DFT results

| formula | symmetry | system | functional | remark | absorption onset (α = 1 μm⁻¹) [eV] |
|---|---|---|---|---|---|
| CaSnI4 | C2/m | gap: HSE06, wavelength: 248, thickness: 500 | r²SCAN with independent particles and HSE06's gap, where absorption reaches 1 per μm | by direct transitions alone, 0.19 eV above the indirect gap | 3.18 |
| BiO₂ | No. 15 | - | r²SCAN with independent particles and HSE06's gap, where absorption reaches 1 per μm | by direct transitions alone, 0.16 eV above the indirect gap | 2.41 |
| β-CuB₄O₇ | - | - | r²SCAN+U with independent particles and r²SCAN+U's gap, where absorption reaches 1 per μm | by direct transitions alone, 0.20 eV above the indirect gap | 2.66 |
| Fe₄O₅ | No. 4 | gap: own, wavelength: 589, thickness: 30 | r²SCAN+U with independent particles and r²SCAN+U's gap, where absorption reaches 1 per μm | by direct transitions alone, 0.41 eV above the indirect gap | 1.34 |
| DySb3S6 | P21/m | - | r²SCAN+rVV10 with independent particles and HSE06's gap, where absorption reaches 1 per μm | by direct transitions alone, 0.09 eV above the indirect gap | 1.62 |
| MgAl2GeN4 | Pmn21 | gap: HSE06, wavelength: 589, thickness: 500 | r²SCAN with independent particles and HSE06's gap, where absorption reaches 1 per μm | - | 4.92 |
| TlLaMo₂O₈ | No. 82 | - | r²SCAN with independent particles and HSE06's gap, where absorption reaches 1 per μm | by direct transitions alone, 0.18 eV above the indirect gap | 3.22 |